Simulation summary

crystal & symmetry & case & functional & remark & average electron speed at the Fermi level [10⁵ m/s] \\
\hline
hcp Re & P63/mmc & +3% biaxial strain in the (10-10) plane, other dimensions held & DFT-PBE & doubtful & 4.692 \\
Ag & - & - & WC & - & 14.12 \\
AuCu3-type MgPd3 & - & - & DFT-r2SCAN & doubtful & 3.708 \\
NiAgCu2 & I4/mmm & - & PW91 & - & 5.860 \\
Cu3Au-type NaPb3 & - & - & DFT-PBEsol & doubtful & 6.000 \\
InGaNAs & R3m & - & DFT (LDA) & doubtful & 3.788 \\
nickeline (NiAs) & P63/mmc & at 5 GPa & WC & doubtful & 5.602 \\
VAl3 & I4/mmm & fixed AgAl3 cell & DFT-PBEsol & - & 2.008 \\
W3Ni & Pm-3m & - & DFT-PBE & doubtful & 4.709 \\
NbC & P63/mmc & - & DFT-PBEsol & doubtful & 4.337 \\
AgAl & P-3m1 & - & rSCAN & doubtful & 7.180 \\
Nb2GeS & Imm2 & - & DFT-PBEsol & - & 3.387 \\